Ni$_3$Cu(110) surface in P4/mmm, 5.2 Å film; r²SCAN; magnetization M 0.55 Bohr magnetons per atom
TaMo$_2$B$_2$ in P4/mbm; r²SCAN; bulk resistivity times mean free path along the axis where the product is largest 10.7 ×10⁻¹⁶ Ω m²
zinc-blende CoN, -1.5% uniaxial strain along [110]; PET-OMAD-S (machine-learned potential); lowest optical-branch frequency at the BZ center (negative for an imaginary mode) 619.2 cm⁻¹
Zr2InAl in Pmmm, (110) surface, 5.0 Å film; SG4; electron work function 4.13 eV